DFT results

When La2ScRhPd2Sn3 (Amm2) is calculated with r2SCAN, the (ρλ)_max (worst transport axis) is 38.2 ×10⁻¹⁶ Ω m².
When MnRaTeO6 (P312) (pressurized to 6 GPa) is calculated with HSE06, the unit cell dimension a is 5.053 Å, the lattice parameter c is 5.816 Å, the ρ is 6.516 g/cc and the mean NN distance is 1.978 Å.
When Cu2Ga2TeS3 (C2) is calculated with Boltzmann equation in r²SCAN, the r2SCAN BTE coherent share of κ_lat at 300 K is 1.48 %, the highest-to-lowest directional ratio of lattice thermal conductivity κl at 300 K obtained by solving the BTE with r2SCAN force constants is 1.24, the smallest principal value of the lattice thermal conductivity tensor at 300 K from the Boltzmann transport equation with r²SCAN is 6.90 W/m·K, the mean relative phonon linewidth at 300 K (BTE, r2SCAN) is 2.68 % and the orientation-averaged phonon thermal conductivity at 300 K from r²SCAN Boltzmann transport calculations is 7.87 W/m·K.
When V2MoGe2Si4 (C2) (at 6 GPa) is calculated with WC, the N(E) within ~0.2 eV of EF is 0.484 states/eV per atom.
When Cu2CdO4 (copper cadmium oxide) (I41/a) is calculated with r2SCAN, the principal component of the electric field gradient at the copper site is -10.2 ×10²¹ V/m², the quadrupole asymmetry parameter for copper is 0.25, the modulus of the copper nuclear quadrupole coupling e²Qq/h is 54.1 MHz, the frequency of the uppermost Cu NQR line is 27.4 MHz, the principal component of the electric field gradient at the cadmium site is -0.157 ×10²¹ V/m² and the quadrupole asymmetry parameter for cadmium is 0.00.
We ran HSE06, as a correction to r²SCAN+U+rVV10 on a (110)-oriented surface of trirutile Ta2NiO6 and found that its surface ionisation potential at the HSE06 level is 8.77 eV and its electron affinity χ of the lowest-energy surface calculated with HSE06 is 4.32 eV.
When KPbBiSe3 (potassium lead bismuth selenide) (P21/m) is calculated with r²SCAN+rVV10, the electron effective mass for density of states calculations is 0.44 m_e, the effective DOS Nc (T = 300 K) is 7.2e+18 per cm³, the energy separation between the two lowest conduction bands is 0.66 eV, the hole mass is 1.0 m_e, the density of states effective mass of holes is 1.5 m_e and the 300 K effective density of valence-band states NV is 4.4e+19 per cm³.
We ran r2SCAN on BiCoS2 (bismuth cobalt sulfide) (R-3m) and found that its number of 6s electrons per bismuth atom in filled states is 1.9, its occupied Bi 6s band centre relative to EF is -11.01 eV, its number of 6p electrons per bismuth atom in filled states is 2.8, its occupied Bi 6p band centre relative to EF is -3.37 eV, its number of 3d electrons per cobalt atom in filled states is 7.6 and its occupied Co 3d band centre relative to EF is -2.23 eV.
We ran r²SCAN+rVV10 on Ta2NbTe6 (tantalum niobium telluride) (C2/m) and found that its 450 nm reflectance is 37 %, its 550 nm reflectance is 39 %, its 633 nm reflectance is 42 % and its 650 nm reflectance is 42 %.
When Ca2LaZn2Ge2 (R-3m) is calculated with r²SCAN+rVV10, the layer thickness between outermost atomic planes is 8.34 Å, the layer strain upon isolation from the bulk is 0.2 %, the bulk interlayer spacing is 11.84 Å and the distance of closest approach between atoms of different layers is 4.15 Å.
When Bi2RuO6 (bismuth ruthenium oxide) (C2/m) is calculated with r2SCAN, the mh* along b is 0.51 m_e, the effective hole mass along a direction tilted 19° from the normal to the a–b plane is 4.8 m_e and the valence-band hole effective mass at an angle of 19° to a is 7.1 m_e.
We ran r2SCAN on the La-Ni-Al compound LaNi2Al2 (P4/nmm) and found that its lightness (L*) is 80, its redness (a*) is 2, its colour coordinate b* is 5 and its CIELAB chroma is 5.
We ran Boltzmann equation in r²SCAN on pyrite-type GeN2 (Pa-3) and found that its r2SCAN BTE coherent share of κ_lat at 300 K is 0.36 %, its highest-to-lowest directional ratio of lattice thermal conductivity κl at 300 K obtained by solving the BTE with r2SCAN force constants is 1.00, its smallest principal value of the lattice thermal conductivity tensor at 300 K from the Boltzmann transport equation with r²SCAN is 77.24 W/m·K, its mean relative phonon linewidth at 300 K (BTE, r2SCAN) is 0.49 % and its κl,avg at T = 300 K (r²SCAN) is 77.2 W/m·K.
We ran MACE-MPA-0 (machine-learned potential) on Zn3PbTeSSe2 (Cm) and found that its cell volume per atom is 26.9 Å³/atom.
We ran r2SCAN on the Ca-Ir-Al compound CaIr2Al3 (Cmcm) and found that its cell volume per atom is 18.1 Å³/atom.
When the Ba-Sr-Mg compound Ba3Sr2Mg3 (Immm) is calculated with r2SCAN, the (ρλ)_max (worst transport axis) is 64.7 ×10⁻¹⁶ Ω m² and the current spin polarization is 7 %.
When electrons in Tl2SiSe3 (P-1) is calculated with HSE06 + SOC, the (PF/τ)_max (300 K) is 20 ×10¹⁰ W/(m K² s), the (PF/τ)_max (600 K) is 41 ×10¹⁰ W/(m K² s) and the (PF/τ)_max (900 K) is 50 ×10¹⁰ W/(m K² s).
When Ga5PAs3Sb (R3m) is calculated with PBEsol (remark: without LO-TO splitting), the highest Γ-point phonon frequency is 348 cm^-1.
We ran RS-DDH on AuLa2LiO2Te2 (P-4m2) (in the LiLa2AuO2Se2 lattice) and found that its calculated lowest direct band-gap energy E_dir is 2.059 eV.
We ran r²SCAN+rVV10 on C10H10Br4MnN2 (C2/c) and found that its electron effective mass for density of states calculations is 11 m_e, its effective DOS Nc (T = 300 K) is 9.1e+20 per cm³, its energy offset of the next same-spin conduction band is 0.00 eV, its density of states effective mass of holes is 20 m_e, its 300 K effective density of valence-band states NV is 2.2e+21 per cm³ and its energy offset ΔE to the next same-spin valence band is 0.09 eV.
We ran HSE06 on vacancy-assisted diffusion of substitutional Ga on Si sites in 4H-SiC (charge state -1, unpaired electrons: 2) (remark: this method missed its lab check) and found that its migration energy within the (0 0 1) plane is 5.51 eV.
When Ti4IrC2 (titanium iridium carbide) (Cmcm) is calculated with r2SCAN, the unscreened intraband plasma energy is 2.47 eV, the unscreened plasma energy (minimum over polarisation directions) is 1.79 eV, the lowest plasmon energy is 11.81 eV, the αs (opaque sample) is 44 %, the luminous transmittance T_lum for a 10 nm thin film is 24 % and the bandwidth of hyperbolic dispersion is 0.00 eV.
We ran PBEsol on the Lu-Ga-Al compound LuGa2Al2 (I4/mmm) ((001)-plane biaxial strain: +1%) and found that its N(E) within ~0.2 eV of EF is 0.401 states/eV per atom and its average in-plane stress (σxx + σyy)/2 (tensile > 0) is 1.289 GPa.
When a (110)-oriented surface of PbSe2 (lead selenide) (Pa-3) (d_slab = 5.1 Å) is calculated with PBEsol, the conduction band minimum below the vacuum level is 3.64 eV.
We ran r2SCAN on CaRuIrP2 (calcium ruthenium iridium phosphide) (P3221) and found that its plasma frequency ωp is 1.94 eV, its √⟨v_F²⟩ is 2.80 ×10⁵ m/s, its resistivity–mean free path product (ρλ) is 38.5 ×10⁻¹⁶ Ω m², its ωp,min is 1.41 eV, its ħω_p (max) is 2.69 eV and its resistivity–mean free path product along the best axis is 21.2 ×10⁻¹⁶ Ω m².
When Y8P3Te3Se (R-3m) is calculated with r²SCAN+rVV10, the shear elastic modulus is 45.3 GPa, the E is 113 GPa, the ν is 0.24, the ρ is 5.27 g/cc, the hydrostatic bulk modulus is 72.9 GPa and the universal elastic anisotropy (AU) is 0.94.
When BaZn2B2O6 (P212121) is calculated with r2SCAN (remark: without LO-TO splitting), the highest Γ-point phonon frequency is 1392 cm^-1.
We ran r2SCAN on Ca3Ir2B (C2/c) and found that its bandwidth of hyperbolic dispersion is 0.00 eV and its mean ε2 over 800–2500 nm (interband only, no Drude term) is 23.
When a neutral La-on-Mg antisite in MgLa2Ge2 (P4/mbm) (30-atom cell, from the pure elements) is calculated with SCAN+rVV10 (remark: doubtful: it includes the strain energy of another functional's geometry), the formation energy E_f is 0.37 eV.
We ran r²SCAN+rVV10 on Zn(HSeO3)2·2H2O (P21/c) and found that its c-axis electron effective mass is 1.1 m_e, its effective mass of electrons along the crystallographic b axis is 4.2 m_e and its effective electron mass along a* is 4.4 m_e.
We ran r2SCAN on the Ca-Pt-Au compound Ca8PtAu2 (C2/m) and found that its (ρλ)_max (worst transport axis) is 38.1 ×10⁻¹⁶ Ω m².
We ran Boltzmann equation in r²SCAN on GeTeO5 (C2/c) (temperature: 300, grain: 20) and found that its orientation-averaged phonon thermal conductivity at 300 K from r²SCAN Boltzmann transport calculations is 12.81 W/m·K, its smallest principal value of the lattice thermal conductivity tensor at 300 K from the Boltzmann transport equation with r²SCAN is 10.17 W/m·K, its highest-to-lowest directional ratio of lattice thermal conductivity κl at 300 K obtained by solving the BTE with r2SCAN force constants is 1.76, its mean relative phonon linewidth at 300 K (BTE, r2SCAN) is 1.23 %, its r2SCAN BTE coherent share of κ_lat at 300 K is 1.82 % and its mean phonon thermal conductivity κph at 300 K and 20 nm grain size calculated with the r2SCAN functional is 4 W/m·K.